Computed values

compound & space group & system & theory & remark & result \\
\hline
Ag$_{2}$BaS$_{2}$(0001) on trigonal La$_{2}$O$_{3}$(0001) & - & - & r²SCAN+rVV10 with HSE06 band edges & - & valence offset (film less substrate) 1.13 eV; conduction offset (film less substrate) -2.16 eV \\
KUH$_{2}$Cl$_{8}$ & P$\bar{1}$ & - & r²SCAN+rVV10 & - & distance to the next valence band of its spin 1.01 eV; distance to the valence top of the other spin 1.05 eV \\
SrSiN$_{2}$ & P2$_{1}$/c & La on the Sr site, in the growth limit that most favours this defect & r²SCAN with HSE06 band edges & further charges may be stable & formation energy with Fermi level in mid gap -0.02 eV \\
MnAlW$_{2}$O$_{8}$ & Pc & - & r²SCAN+U & - & distance to the next valence band of its spin 0.00 eV \\
LiBaSH & P4/nmm & - & DFT (r2SCAN) & - & theoretical smallest direct gap 2.609 eV \\
Na$_{2}$Ag$_{3}$F$_{4}$Br & Cm & - & DFT (r2SCAN) & - & volume 16.2 Å³/atom \\
Sr$_{2}$Pd$_{4}$InSn$_{3}$ & P$\bar{4}$m2 & - & DFT (r2SCAN) & - & absorption of a small sphere in water (400 to 700 nm) 38 μm²/μm³; absorption of a small sphere in water (700 to 1350 nm) 4.9 μm²/μm³ \\
TiW$_{8}$ & I4/mmm & - & EAM (force field) & - & elastic constant C44 149.6 GPa; Poisson's ratio (Hill average) 0.280; longitudinal speed of sound in a polycrystal 5.144 km/s; transverse speed of sound in a polycrystal 2.842 km/s; elastic Debye temperature 374.1 K \\
In$_{2}$Ga$_{2}$STe$_{3}$ & P3m1 & - & r²SCAN+D3(BJ) & - & mean electron mass 0.13 m_e \\
BaZn$_{2}$Al$_{2}$ & P4/mmm & - & MACE-MPA-0 (machine-learned potential) & - & bulk modulus 48 GPa \\
Mg$_{3}$In$_{2}$P$_{4}$ & C2/c & at 6 GPa & GLLB-SC & - & hole mass (harmonic mean over directions) 0.520 m_e \\
In$_{2}$MoO$_{4}$(TeO$_{3}$)$_{2}$ & P2$_{1}$/c & Te-on-Mo antisite defect, in the growth limit that most favours this defect & r²SCAN+rVV10 with HSE06 band edges & further charges may be stable & formation energy with Fermi level at valence band top (charge +4) -3.65 eV; formation energy with Fermi level at valence band top (charge +3) -2.05 eV; formation energy with Fermi level at valence band top (charge +2) -1.14 eV; formation energy with Fermi level at valence band top (charge +1) 0.44 eV; formation energy with Fermi level at valence band top (charge 0) 1.36 eV; formation energy with Fermi level at valence band top (charge -1) 4.24 eV \\
BaAgBi & P63/mmc & - & r²SCAN+rVV10 & - & density 7.69 g/cm³; cohesive energy 3.44 eV/atom; states at Fermi level 0.004 per eV per atom \\
Li$_{2}$ZnF$_{4}$ & R$\bar{3}$ & (10$\bar{1}$0) surface & DFT (r2SCAN) & - & surface ionization energy 7.68 eV \\
Zr$_{5}$Si$_{3}$ & I4/mcm & - & DFT (r2SCAN) & - & reflectance (450 nm) 46 %; reflectance (550 nm) 43 %; reflectance (633 nm) 45 %; reflectance (650 nm) 46 % \\
Nd$_{2}$Mo$_{4}$O$_{15}$ & P$\bar{1}$ & - & DFT (r2SCAN) & - & electron density of states mass 12 m_e; effective density of conduction states at 300 K 9.8e+20 per cm³; distance to the next conduction band 0.17 eV; hole mass 12 m_e; hole density of states mass 11 m_e; effective density of valence states at 300 K 9.7e+20 per cm³ \\